Computed values

At the r2SCAN+rVV10 level, cubic TiPtSn (110) on a cubic copper niobium sulfide (110) substrate shows a work of separation of 1.58 J/m², a shortest distance across of 2.26 Å and an interface dipole of -1.45 eV.

According to DFT (r2SCAN), hafnium titanate in I4$_{1}$/a, #88 has a highest polar longitudinal frequency of 837 cm-1.

According to r2SCAN+rVV10, a neutral Se vacancy in HfSe3 in P21/m (site 2e at 0.05 0.25 0.83, Se-rich) has a unrelaxed formation energy of 1.25 eV and a change of net moment of 0.0 μB.

At the r2SCAN+rVV10 level, Li$_{5}$AgMo$_{2}$Te$_{3}$Se$_{4}$ in P312, #149 shows a volume of 21.0 Å³/atom.

According to DFT (r2SCAN), La2TiPt4Ge3 in P-4m2 has a bulk modulus of 134 GPa.

At the DFT (PBEsol) level, IrRh2Te3S6 in C2/m shows a formation energy of -0.32 eV/atom.

According to r2SCAN+rVV10 with HSE06 band edges, a H interstitial in AgCd$_{2}$GaSe$_{4}$ in I$\bar{4}$2m, #121 (at the allowed chemical potentials that minimize its formation energy) (remark: further charges may be stable) has a formation energy with Fermi level at valence band top (charge +1) of 0.59 eV and a formation energy with Fermi level at valence band top (charge -1) of 3.29 eV.

According to DFT (r2SCAN), chalcopyrite beryllium silicon nitride (temperature: 300 K) has a cubic forces at classical thermal displacements percent of harmonic of 11, a four phonon percent of heat carrying phonons scattering of 2 and a tunnelling percent of conductivity of 0.00.

According to RPA@r2SCAN, HfV$_{2}$C$_{2}$ in C2/m, #12 (ordered, space group C2/m) has an energy relative to the Immm order of 135.9 meV/atom.

At the hybrid DFT (HSE06) level, n-type carriers in TmCuSn in P6$_{3}$/mmc, #194 shows a Seebeck coefficient at 900 K (doping 1e+18 per cm³) of -7 μV/K, a Seebeck coefficient at 900 K (doping 1e+19 per cm³) of -7 μV/K, a Seebeck coefficient at 900 K (doping 1e+20 per cm³) of -7 μV/K and a Seebeck coefficient at 900 K (doping 1e+21 per cm³) of -7 μV/K.

At the HSE06 with spin–orbit coupling level, MgCdTeSe in R3m, #160 shows a undoped Seebeck coefficient (a, 900 K) of -205 μV/K and a undoped Seebeck coefficient (c, 900 K) of -950 μV/K.

At the r2SCAN+U shifted to the HSE06 gap level, KCrO2 in P63/mmc shows a refractive index at long wavelengths of 1.96, an electronic permittivity of 3.83, a refractive index at 589 nm of 2.00, a birefringence at long wavelengths of 0.120, a birefringence at 589 nm of 0.134 and a Abbe number of 35.

At the DFT (r2SCAN) level, YTeO$_{4}$F in C2/m, #12 shows a mean electron effective mass of 0.79 m_e.

At the a dielectric-dependent hybrid with spin–orbit coupling level, the interface of sodium niobate with lanthanum gallate, pseudomorphic on NaNbO$_{3}$(001) shows a hole barrier from the first layer into the second of -0.033 eV, a computed first layer's gap of 3.531 eV and a computed second layer's gap of 5.875 eV.

According to hybrid DFT (HSE06), a Li substitutional on Mg in alpha-magnesium pyrovanadate (4e (0.31, 0.11, 0.18)) (remark: further charges may be stable) has a transition level above valence band (+1/-1) of 0.92 eV and a transition level below conduction band (+1/-1) of 3.86 eV.

At the r2SCAN+U level, dimanganese trisulfate in R$\bar{3}$, #148 shows a distance to the next valence band of its spin of 0.00 eV.

At the hybrid DFT (HSE06) level, monoclinic UIn2TlCl8 in P2/m, monoclinic shows a computed band gap of 1.19 eV.

According to DFT (r2SCAN), Y$_{3}$NiZn in Fmmm, #69 has an electrons per atom (filled shells, Y 4d) of 2.3, a band centre from the Fermi level (filled shells, Y 4d) of -1.60 eV, an electrons per atom (filled shells, Ni 3d) of 8.9, a band centre from the Fermi level (filled shells, Ni 3d) of -2.06 eV, an electrons per atom (filled shells, Zn 3d) of 9.9 and a band centre from the Fermi level (filled shells, Zn 3d) of -7.13 eV.

According to DFT (r2SCAN), BaY$_{2}$Si$_{3}$O$_{10}$ in P2$_{1}$/m, #11 has an elastic constant (C11) of 157 GPa, an elastic constant (C12) of 71.4 GPa, an elastic constant (C13) of 72.3 GPa, an elastic constant (C22) of 132 GPa, an elastic constant (C23) of 57.5 GPa and an elastic constant (C33) of 225 GPa.

According to DFT (r2SCAN), lanthanum mononitride in Pmmn, #59 has a nearest neighbours (La–N) of 2.56 Å.

According to r2SCAN+rVV10, Sr$_{3}$Mg$_{2}$Cu$_{2}$Sb$_{4}$ in P$\bar{3}$m1, #164 has a distance to the next valence band of 0.00 eV.

According to r2SCAN+rVV10, amorphous Si65Al13Y13B9 oxide (remark: a learned potential made the glass) has a density of 2.70 g/cm³.

According to DFT (r2SCAN), K$_{2}$Li$_{2}$P$_{2}$O$_{7}$ in C2/c, #15 has an electron mass (at 2° from [101]) of 0.55 m_e, an electron mass (at 17° from [10−1]) of 0.58 m_e and an electron mass (along b) of 0.60 m_e.

According to hybrid DFT (HSE06), Li$_{4}$P$_{4}$O$_{8}$N$_{4}$H$_{4}$·4H$_{2}$O in P$\bar{1}$, #2 has a computed band gap of 6.32 eV.

At the DFT (r2SCAN) level, ZrCuGaGe in P4/nmm, #129 shows a states at the Fermi level per eV per atom of its element (Zr 4d) of 1.00, a states at the Fermi level per eV per atom of its element (Cu 3d) of 0.14, a states at the Fermi level per eV per atom of its element (Ga 4s) of 0.032, a states at the Fermi level per eV per atom of its element (Ga 4p) of 0.39, a states at the Fermi level per eV per atom of its element (Ge 4s) of 0.034 and a states at the Fermi level per eV per atom of its element (Ge 4p) of 0.19.

At the rSCAN level, Li$_{4}$HF$_{3}$ in Pm$\bar{3}$m, #221 (uniaxial [111] strain of +1.5%, laterally clamped) shows a mean electron effective mass of 1.21 m_e.

At the DFT (r2SCAN) level, IrPSe in Pca2$_{1}$, #29 shows a static dielectric constant of 17.3.

At the r2SCAN+rVV10 level, C$_{10}$H$_{10}$CoI in Cmcm, #63 shows an elastic constant (C11) of 24.8 GPa, an elastic constant (C12) of 4.5 GPa, an elastic constant (C13) of 3.9 GPa, an elastic constant (C22) of 26.9 GPa, an elastic constant (C23) of 5.7 GPa and an elastic constant (C33) of 19.5 GPa.

At the PBEsol+SOC level, Fe3N2 in I4/mmm (+1.5% uniaxial strain along [100], other dimensions held) (remark: not the ground state) shows a net magnetic moment of 0.00 μB/atom.

At the DFT (PBEsol) level, InGa4Sb5 in R3m (at 1.5 GPa) shows a lowest optical phonon at the zone centre (negative if imaginary) of 27.09 cm⁻¹.

At the DFT (r2SCAN) level, SrFe$_{3}$Si$_{2}$ in P6$_{3}$/mmc, #194 shows an absorption of a small sphere in water (400 to 700 nm) of 22 μm²/μm³ and an absorption of a small sphere in water (700 to 1350 nm) of 5.8 μm²/μm³.

At the DFT (r2SCAN) level, W$_{2}$NiCu in P$\bar{3}$, #147 (remark: the magnetic order is undecided) shows a largest atomic moment of 0.75 μB, a magnetisation of 0.11 T, a size of the spin polarisation at Fermi level of 31 % and a lead of parallel spins over the best other order of 0.0 meV per magnetic atom.